DFT results

* I3 Ru1 Y3 in P21/m: r²SCAN+rVV10 plasma frequency 0.85 eV, rms Fermi velocity 1.82 ×10⁵ m/s, resistivity times mean free path 140 ×10⁻¹⁶ Ω m², lowest plasma frequency 0.38 eV, highest plasma frequency 1.33 eV, resistivity times mean free path along best axis 62.3 ×10⁻¹⁶ Ω m²
* a-O-W (25 at.% W, balance O), electrons trapped by the film itself, averaged over sites: DFT-HSE06 (remark: this method failed its lab check; a learned potential made the glass; often metastable) transition level above valence band (-1/-2) 3.82 eV, transition level below conduction band (-1/-2) -0.05 eV
* WMo3 in Fm-3m, interstitial N: DFT-r2SCAN volume that one added N atom takes up 8.1 Å³, change of the cell's net moment with one N atom added 0.00 μB
* trigonal Ge2As2Te5 (0001) covered by trigonal SrZn2As2 (0001): r²SCAN+rVV10 with HSE06 band edges valence offset (film less substrate) 0.338 eV, conduction offset (film less substrate) 0.973 eV
* La3 S1 Se2 Te3 Tl3 in Cm: DFT-r2SCAN (remark: doubtful) electron effective mass 1.39 electron masses
* Al1 Ca2 F7 in Pnma, p-type carriers: HSE06+SOC (remark: The holes are so heavy that they may hop rather than move in bands, which the calculation assumes) Seebeck coefficient at 900 K (doping 1e+18 per cm³) 877 μV/K, Seebeck coefficient at 900 K (doping 1e+19 per cm³) 678 μV/K, Seebeck coefficient at 900 K (doping 1e+20 per cm³) 480 μV/K, Seebeck coefficient at 900 K (doping 1e+21 per cm³) 282 μV/K
* B2 Rh5 in C2/c: DFT-r2SCAN volume 11.7 Å³ per atom
* Cu2 Mg1 Sr2 Zn1 in Ibam: DFT-r2SCAN mean Bader basin volume (Sr) 23.7 Å³, mean Bader basin volume (Mg) 8.8 Å³, mean Bader basin volume (Cu) 36.0 Å³, mean Bader basin volume (Zn) 20.6 Å³
* I2 Na6 O1 S1 in Fm-3m: DFT-r2SCAN electron effective mass 0.29 electron masses
* N1 Sc1 Y2 Zn1 in P4/mmm: DFT-r2SCAN states at the Fermi level per eV per atom of its element (Y 4d) 1.11, states at the Fermi level per eV per atom of its element (Sc 3d) 0.97, states at the Fermi level per eV per atom of its element (Zn 3d) 0.016, states at the Fermi level per eV per atom of its element (N 2p) 0.025
* La1 N2 Pa1 Te1 in I4mm: DFT-r2SCAN electrons per atom (filled shells, Pa 5f) 1.6, band centre from the valence band top (filled shells, Pa 5f) -1.80 eV, electrons per atom (filled shells, N 2p) 3.7, band centre from the valence band top (filled shells, N 2p) -2.40 eV, electrons per atom (filled shells, Te 5s) 1.7, band centre from the valence band top (filled shells, Te 5s) -10.25 eV
* Ba1 Ca1 Mg1 Se3 in Cmcm: r²SCAN+rVV10 (remark: elastically unstable) elastic constant (C11) 85.1 GPa, elastic constant (C12) 29.6 GPa, elastic constant (C13) 20.9 GPa, elastic constant (C22) 65.7 GPa, elastic constant (C23) 14.3 GPa, elastic constant (C33) 59.8 GPa
* LaGa3(BO3)4 in R32: DFT-r2SCAN mean Bader charge (La) 2.25 e, mean Bader charge (Ga) 2.09 e, mean Bader charge (B) 2.42 e, mean Bader charge (O) -1.52 e
* Ag5(PO4)F2 in Amm2, holes: HSE06+SOC Seebeck coefficient at 300 K (doping 1e+18 per cm³) 669 μV/K, Seebeck coefficient at 300 K (doping 1e+19 per cm³) 471 μV/K, Seebeck coefficient at 300 K (doping 1e+20 per cm³) 273 μV/K, Seebeck coefficient at 300 K (doping 1e+21 per cm³) 87 μV/K
* Li1 S2 Sn1 in R-3m: DFT-r2SCAN unscreened plasma energy of free electrons 3.54 eV, least unscreened plasma energy over polarisations 3.23 eV, lowest plasmon 1.24 eV, interband onset 2.20 eV, width of clear window above plasmon 0.97 eV, sunlight absorbed by an opaque piece 66 %
* orthorhombic Bi2TeO6 (111) covered by tetragonal bismuth oxytelluride (103): r²SCAN+rVV10 with HSE06 band edges valence offset (film less substrate) 2.13 eV, conduction offset (film less substrate) -0.639 eV
* Cd1 I6 Pb2 in P-31m, (0001) biaxial strain, ε = -1.5%: DD-RSH-CAM theoretical smallest direct gap 3.875 eV
* Ce1 P4 Sr2 Th1 in P2/m: r²SCAN+rVV10 shifted to the HSE06 gap refractive index at 589 nm (at 3° from a) 3.03, refractive index at 589 nm (along b) 3.16, refractive index at 589 nm (nearly perpendicular to the ab plane) 3.10
* Br6 Ge1 K1 Np1 in P-31c: r²SCAN+rVV10 nearest neighbours (Ge–Br) 2.81 Å, nearest neighbours (Np–Br) 2.89 Å, nearest neighbours (K–Br) 3.23 Å
* Hf1 Ir3 Sc2 in P4/mmm: DFT-r2SCAN formation energy -1.08 eV per atom
* K7WMo7O24 in R3m: r²SCAN, for the best-conducting or the mean polarisation energy of the lowest plasmon for the best-conducting or the mean polarisation 2.09 eV
* Ta2NbMo in Fm-3m: DFT-r2SCAN colour CIELAB (L*) 76, colour CIELAB (a*) 2, colour CIELAB (b*) 0.00, colour CIELAB (C*) 2
* Ba2Au15Sn2 in R-3m: DFT-r2SCAN states at the Fermi level per eV per atom of its element (Ba 5d) 0.44, states at the Fermi level per eV per atom of its element (Au 5d) 0.088, states at the Fermi level per eV per atom of its element (Sn 5s) 0.035, states at the Fermi level per eV per atom of its element (Sn 5p) 0.52
* Bi2 Sc1 Te6 Tl3 in C2/m: r²SCAN+rVV10 shifted to the HSE06 gap theoretical onset above band gap 0.37 eV, onset of direct absorption at 10 per μm 1.90 eV, direct absorption at 589 nm 30 per μm, efficiency of an ideal solar cell 0.5 μm thick by direct absorption 21.8 %
* O7 P2 V2 in C2/m: r²SCAN+U electron effective mass 0.62 electron masses
* Ge1 La5 Te4 in I4/m: r²SCAN+rVV10 interband ε2 (3 eV) 5.5, interband ε2 (5 eV) 9.9
* BaZn3As3 in Pm-3n: DFT-r2SCAN nearest neighbours (Zn–As) 2.45 Å, nearest neighbours (Ba–Zn) 3.88 Å
* W2 Zr1 in Fd-3m: PBEsol+SOC superconducting temperature at other mu star (0.10) 0.00 K, superconducting temperature at other mu star (0.16) 0.00 K
* Bi12 Mn1 O20 in C2: r²SCAN+U vibrational free energy (50 K) 48 meV/atom, vibrational free energy (100 K) 44 meV/atom, vibrational free energy (200 K) 28 meV/atom, vibrational free energy (298 K) 2 meV/atom, vibrational free energy (600 K) -116 meV/atom, vibrational free energy (1000 K) -330 meV/atom
* As1 Ca1 in P-62m: r²SCAN+rVV10 theoretical band gap 0.07 eV
* Ag1 Cu1 Hf1 Se3 in Cmcm: DFT-r2SCAN r2SCAN gap without the coupling 0.54 eV
* Co1 F6 Fr2 in Fm-3m: r²SCAN+U shifted to the HSE06 gap onset of direct absorption at 10 per μm 4.74 eV, direct absorption at 589 nm 0.00 per μm, efficiency of an ideal solar cell 0.5 μm thick by direct absorption 0.0 %